[LDA] L12 TaCo3 (Pm-3m, no. 221): unit cell volume = 44.70 Å³, number of formula units Z = 1
[rVV10] Pb2SSe (P4/nmm, no. 129): unit cell volume = 231.5 Å³, number of formula units Z = 2
[vdW-DF3-opt1] SrNi2Si2N (Fmmm): unit cell volume (24 atoms) = 345.4 Å³, volume per atom = 14.39 Å³
[PBEsol] NiAl (nickel monoaluminide) (R-3m, no. 166): unit cell volume (hexagonal axes, 6 atoms) = 73.17 Å³
[r²SCAN] LaTiSi3 (P63/mmc): unit cell volume (10 atoms) = 193.2 Å³
[PBE] BaAl2Te4 (Cccm, no. 66): unit cell volume (Z = 4) = 1024 Å³, volume per atom = 36.56 Å³
[r2SCAN+U] Ni2O2(OH) (C2/m): unit cell volume = 212.6 Å³, number of formula units Z = 4, volume per atom = 8.860 Å³
[r²SCAN] Ta4InC2As (P-6m2, no. 187): unit cell volume = 119.3 Å³, number of formula units Z = 1, volume per atom = 14.91 Å³
[r²SCAN] BaPtTeO6 (P312): unit cell volume = 139.5 Å³, number of atoms in the cell = 9
[r²SCAN] Na3IF2 (P-3m1): unit cell volume = 110.8 Å³, number of formula units Z = 1
[HSE06] Fr2Li3Cl5 (C2/m, no. 12): unit cell volume (20 atoms) = 563.6 Å³
[r²SCAN] Hf3Cu4Ge4 (Immm, no. 71): unit cell volume = 338.8 Å³, number of formula units Z = 2
[PBE] SbNb2BiO10 (Pm): unit cell volume (14 atoms) = 202.3 Å³
[HSE06] Tl2WO4 (thallous tungstate) (I4/mmm, no. 139): unit cell volume (Z = 2) = 243.5 Å³
[PET-OMat-S (machine-learned potential)] Ta3Nb2C5 (C2/m, no. 12): unit cell volume = 226.3 Å³, number of formula units Z = 2
[PET-OMAD-S (machine-learned potential)] TiMoN2 (P-3m1, no. 164): unit cell volume (4 atoms) = 38.45 Å³, volume per atom = 9.613 Å³
[r²SCAN] W4Mo5 (I4/mmm, no. 139): unit cell volume (Z = 2) = 283.6 Å³
[PBE] TiNiCuLi (P4mm, no. 99): unit cell volume = 54.43 Å³, number of atoms in the cell = 4, volume per atom = 13.61 Å³
[SG4] YPtNi (Imma, no. 74): unit cell volume (Z = 4) = 197.9 Å³
[r²SCAN] Ti3Pd5 (P4/mmm, no. 123): unit cell volume (Z = 1) = 122.8 Å³
[r²SCAN] K5Np3O12 (P-62m, no. 189): unit cell volume = 343.2 Å³, number of formula units Z = 1
[r2SCAN+SOC] HfTi4N4 (I4/m, no. 87): unit cell volume = 197.1 Å³, number of atoms in the cell = 18
[PET-MAD-S 1.6 (machine-learned potential)] Ga2AlN2Sb (I-4m2, no. 119): unit cell volume = 190.5 Å³, number of formula units Z = 2, volume per atom = 15.88 Å³
[SevenNet-l3i5 (machine-learned potential)] SnO2 (P3121): unit cell volume (9 atoms) = 162.2 Å³
[r2SCAN+rVV10] CdIn (R-3m, no. 166): unit cell volume (hexagonal axes) = 141.8 Å³, number of formula units Z = 3
[PBEsol] TiAl (titanium monoaluminide) (Pnma, no. 62): unit cell volume (8 atoms) = 126.5 Å³
[HSE06] zinc-blende CdTe (F-43m): unit cell volume (Z = 4) = 282.7 Å³
[PBEsol] ZrRuCoGe (F-43m, no. 216): unit cell volume = 229.4 Å³, number of atoms in the cell = 16, volume per atom = 14.34 Å³
[LDA] Be2TeSe (P-4m2): unit cell volume (4 atoms) = 75.65 Å³, volume per atom = 18.91 Å³
[rVV10] Mo2S2SeTe (P3m1): unit cell volume = 126.1 Å³, number of formula units Z = 1
[LDA] Pb4Se2STe (Pm): unit cell volume = 271.9 Å³, number of formula units Z = 1
[r²SCAN] CaSc5Pd6 (Cmmm): unit cell volume = 441.4 Å³, number of formula units Z = 2